{"formula": "manganese(III) arsenate", "sg": "No. 109", "xc": "r2SCAN+rVV10", "total spin moment [μB/formula unit]": 3.95}